First-principles data

Task: estimate the HSE06, on the structure from r²SCAN+U, of the electrons alone, at long wavelengths result for monoclinic O9Pb2V3 [#9].
Answer: n_max − n_min 0.101 and refractive index (RI) 2.182

Task: estimate the r²SCAN+rVV10 result for orthorhombic Cl5Hg2K [#63].
Answer: principal EFG component Vzz at the K site 1.48 ×10²¹ V/m², EFG asymmetry parameter η at the K site 0.82, absolute value of the nuclear quadrupole coupling constant of potassium 2.16 MHz and highest ν_NQR(K) 1.20 MHz

Task: estimate the PBEsol with spin–orbit coupling result for YPtAs [P63/mmc].
Answer: dimensionless electron–phonon coupling (EPC) strength λ 0.36, share of the total EPC constant due to the three lowest-frequency phonon branches 43 %, superconducting Tc 0.00 K, anisotropic Tc 0.11 K, γ (with electron-phonon mass enhancement) 2.2 mJ/(K² mol of formula units) and N(EF) for both spins 0.23 per eV per atom

Task: estimate the DFT-r2SCAN result for Ni4As [I4/m].
Answer: real part of the relative permittivity at 633 nm -6.6 and ε″(633 nm) 16

Task: estimate the DFT-r2SCAN result for tetragonal PdSn3Sr [#107].
Answer: ρ (I ∥ a) at 300 K 21 micro-ohm cm and ρc(300 K) 34 micro-ohm cm

Q: What does DFT-r2SCAN give for hexagonal Ge6Mn6Zn [#191]?
A: The ε″ (interband, 3 eV) is 16 and the ε″ (interband, 5 eV) is 13.

Task: estimate the HSE06 with spin–orbit coupling result for mobile electrons in trigonal Br9Rb3Sb2 [#164].
Answer: thermopower at 300 K for a doping level of 1e+18 cm⁻³ -562 μV/K, thermopower at 300 K for a doping level of 1e+19 cm⁻³ -366 μV/K, thermopower at 300 K for a doping level of 1e+20 cm⁻³ -179 μV/K and thermopower at 300 K for a doping level of 1e+21 cm⁻³ -31 μV/K

Q: What does DFT-PBEsol give for a neutral Te vacancy (site 3 of 5) in Mg2Cd4SeTe5 [Pmm2] (24-atom cell, from the pure elements)?
A: The formation energy is 2.3 eV.

Task: estimate the DFT-r2SCAN result for tetragonal Ca2Ge4Ni3Rh [#115].
Answer: principal EFG component Vzz at the Ca site 0.68 ×10²¹ V/m², EFG asymmetry parameter η at the Ca site 0.23, absolute value of the nuclear quadrupole coupling constant of calcium 0.671 MHz, highest ν_NQR(Ca) 0.143 MHz, principal EFG component Vzz at the Rh site -0.91 ×10²¹ V/m² and EFG asymmetry parameter η at the Rh site 0.00

Q: What does optB86b-vdW give for Na2AsPS4 [P1] (remark: doubtful: the k-points may have missed a band edge, or a crossing of bands)?
A: The computed VBM–CBM gap is 1.4 eV.

Q: What does HSEsol give for the (010) face of orthorhombic La2Pd2Pt [#71] (13.3 Å film)?
A: The computed VBM–CBM gap is 0.0 eV.

Task: estimate the r²SCAN with HSE06 band edges result for Ta on Zn's site in zinc-blende ZnSe [F-43m] (in the growth that favours it most) (remark: further charges may be stable).
Answer: E_form at the VBM (q = +3) -0.53 eV, E_form at the VBM (q = +2) -0.05 eV and E_form at the VBM (q = +1) 0.81 eV

Task: estimate the DFT-r2SCAN result for the (130) face of orthorhombic GeSc4Se2 [#63].
Answer: vacuum work function 3.5 eV

Task: estimate the DFT-HSE06 result for interstitial Ca in CaAs2O6 [P-31m] (remark: further charges may be stable).
Answer: trap level Et − Ev (2+/0) 3.97 eV and trap depth Ec − Et (2+/0) 1.74 eV

Task: estimate the AM05 result for neutral antisite Ge on the vanadium sublattice (site 1 of 4) in orthorhombic GeV6W [#38] (32-atom cell, from the pure elements) (remark: doubtful: it includes the strain energy of another functional's geometry).
Answer: formation energy -1.1 eV

Task: estimate the r²SCAN+rVV10 shifted to the HSE06 gap result for rhombohedral aluminum arsenite (AlAsO3) [#148].
Answer: index of refraction at 589 nm for light polarized perpendicular to the c-axis 1.90 and refractive index along the c axis at 589 nm 1.77